Computed values

compound & space group & theory & result \\
\hline
211 MAX phase V$_{2}$AlC & - & PBEsol & unit cell volume 93.51 Å³; number of atoms in the cell 8 \\
Li6Ag2B & Fm-3m & PET-MAD-S 1.6 (machine-learned potential) & cell volume V (Z = 4) 572.6 Å³ \\
Sc$_{6}$As$_{2}$Se$_{3}$S & C2, #5 & PBEsol & volume of the unit cell 462.7 Å³; number of atoms in the cell 24; volume per atom 19.28 Å³ \\
half-Heusler NbFeBi & F$\bar{4}$3m, #216 & PBEsol & unit-cell volume (12 atoms) 216.7 Å³ \\
ZnMoF6 & R-3 & r²SCAN & volume of the conventional unit cell (hexagonal axes, Z = 3) 315.2 Å³ \\
BiFe$_{2}$CmO$_{6}$ & Pmc2$_{1}$, #26 & r2SCAN+U & conventional cell volume (20 atoms) 239.0 Å³; volume per atom 11.95 Å³ \\
SbOCl3 & I-43m & r2SCAN+D4 & unit cell volume (40 atoms) 938.8 Å³ \\
Cd$_{4}$Sb$_{2}$S & I4/mmm, #139 & HSE06 & unit cell volume 390.5 Å³; number of formula units Z 2 \\